DFT results

crystal  space group  theory  result
Ru2CoNiSi8  P2/m  DFT (LDA)  conventional cell volume 162.7 Å³; number of formula units Z 1; volume per atom 13.55 Å³
Al₄NP₂Sb  P3m1, #156  PET-OMat-S (machine-learned potential)  conventional cell volume 159.4 Å³; number of formula units Z 1
HfSi  Cmmm, #65  DFT (r2SCAN)  conventional cell volume 69.88 Å³; number of formula units Z 2
Sb₈Te₁₁S  Pm, #6  r²SCAN+D3(BJ)  conventional cell volume 661.7 Å³; number of formula units Z 1
TiVMo₆  P4/mmm, #123  DFT (PBEsol)  conventional cell volume 119.7 Å³; number of atoms in the cell 8; volume per atom 14.96 Å³
Pa₂S₃  Pnma, #62  DFT (r2SCAN)  conventional cell volume 431.6 Å³; number of formula units Z 4
MgScAlTe₄  I4̄, #82  SevenNet-0 (machine-learned potential)  conventional cell volume 489.3 Å³; number of atoms in the cell 14
BaSi3P2Se4  C2  DFT (r2SCAN)  conventional cell volume 504.4 Å³; number of atoms in the cell 20; volume per atom 25.22 Å³
Al₂NP  R3m, #160  HSE06+D3(BJ)  conventional cell volume (hexagonal axes, 12 atoms) 174.0 Å³; volume per atom 14.50 Å³
Sr2MgO2I2  I4/mmm  HSEsol  conventional cell volume (14 atoms) 326.8 Å³
Pt₂BC₂  I4/mmm, #139  SevenNet-l3i5 (machine-learned potential)  conventional cell volume 109.3 Å³; number of atoms in the cell 10
MnCoAl₅  Cmcm, #63  DFT (r2SCAN)  conventional cell volume 787.4 Å³; number of atoms in the cell 56
CrSi  P213  DFT (r2SCAN)  conventional cell volume 98.64 Å³; number of formula units Z 4
HfZr₅Rh₄Cu₂  I4mm, #107  PET-MAD-S 1.6 (machine-learned potential)  conventional cell volume 421.7 Å³; number of formula units Z 2
ScNiLiAl  F4̄3m, #216  hybrid DFT (HSE06)  conventional cell volume (16 atoms) 233.7 Å³
Na2Zn3Cd5P2As4  Fmm2  DFT (r2SCAN)  conventional cell volume 1486 Å³; number of formula units Z 4